DFT results

Au1 F6 Zr1 (No. 2); r2SCAN+rVV10 shifted to the HSE06 gap; photon energy at which the direct absorption coefficient reaches 1 μm⁻¹: 3.26 eV; calculated absorption edge offset above Eg: 0.05 eV; photon energy at which the direct absorption coefficient reaches 10 μm⁻¹: 3.26 eV; direct absorption coefficient at 589 nm: 0.00 per μm; ideal solar conversion efficiency of a 0.5 micron thick PV cell without phonon-assisted absorption: 1.1 %
C₆H₁₄O (No. 12); r2SCAN+rVV10 shifted to the HSE06 gap; photon energy at which the direct absorption coefficient reaches 1 μm⁻¹: 7.34 eV; calculated absorption edge offset above Eg: 0.53 eV; photon energy at which the direct absorption coefficient reaches 10 μm⁻¹: 8.71 eV; direct absorption coefficient at 589 nm: 0.00 per μm; ideal solar conversion efficiency of a 0.5 micron thick PV cell without phonon-assisted absorption: 0.0 %
F7 K3 Pa1 (No. 8); r2SCAN shifted to the HSE06 gap; photon energy at which the direct absorption coefficient reaches 1 μm⁻¹: 3.34 eV; calculated absorption edge offset above Eg: 0.44 eV; photon energy at which the direct absorption coefficient reaches 10 μm⁻¹: 5.13 eV; direct absorption coefficient at 589 nm: 0.00 per μm; ideal solar conversion efficiency of a 0.5 micron thick PV cell without phonon-assisted absorption: 1.0 %
C₃₄H₃₀N₄O₂ (No. 2); r2SCAN+rVV10 shifted to the HSE06 gap; photon energy at which the direct absorption coefficient reaches 1 μm⁻¹: 4.48 eV; calculated absorption edge offset above Eg: 0.05 eV; photon energy at which the direct absorption coefficient reaches 10 μm⁻¹: 4.83 eV; direct absorption coefficient at 589 nm: 0.00 per μm; ideal solar conversion efficiency of a 0.5 micron thick PV cell without phonon-assisted absorption: 0.0 %
C₄H₇NO₆ (No. 14); r2SCAN+rVV10 shifted to the HSE06 gap; photon energy at which the direct absorption coefficient reaches 1 μm⁻¹: 5.34 eV; calculated absorption edge offset above Eg: 0.28 eV; photon energy at which the direct absorption coefficient reaches 10 μm⁻¹: 6.45 eV; direct absorption coefficient at 589 nm: 0.00 per μm; ideal solar conversion efficiency of a 0.5 micron thick PV cell without phonon-assisted absorption: 0.0 %
K2 Mg2 O6 Po1 (No. 12); r2SCAN shifted to the HSE06 gap; photon energy at which the direct absorption coefficient reaches 1 μm⁻¹: 3.87 eV; calculated absorption edge offset above Eg: 0.42 eV; photon energy at which the direct absorption coefficient reaches 10 μm⁻¹: 4.00 eV; direct absorption coefficient at 589 nm: 0.00 per μm; ideal solar conversion efficiency of a 0.5 micron thick PV cell without phonon-assisted absorption: 0.2 %
KRhF4 (P21/c); r2SCAN shifted to the HSE06 gap; photon energy at which the direct absorption coefficient reaches 1 μm⁻¹: 3.23 eV; calculated absorption edge offset above Eg: 0.08 eV; photon energy at which the direct absorption coefficient reaches 10 μm⁻¹: 3.83 eV; direct absorption coefficient at 589 nm: 0.00 per μm; ideal solar conversion efficiency of a 0.5 micron thick PV cell without phonon-assisted absorption: 2.6 %
Ag5 Cl2 P1 S4 (No. 38); r2SCAN shifted to the HSE06 gap; photon energy at which the direct absorption coefficient reaches 1 μm⁻¹: 3.01 eV; calculated absorption edge offset above Eg: 0.43 eV; photon energy at which the direct absorption coefficient reaches 10 μm⁻¹: 3.76 eV; direct absorption coefficient at 589 nm: 0.00 per μm; ideal solar conversion efficiency of a 0.5 micron thick PV cell without phonon-assisted absorption: 3.9 %